Within EAM (force field), L12 TiAl3 is found to have a unit-cell volume of 67.87 Å³, a number of atoms in the cell of 4 and a volume per atom of 16.97 Å³.

Fe10Pd17Al3 [Cmm2] was studied in DFT-r2SCAN, where its unit cell volume equals 838.2 Å³, its number of atoms in the cell equals 60 and its volume per atom equals 13.97 Å³.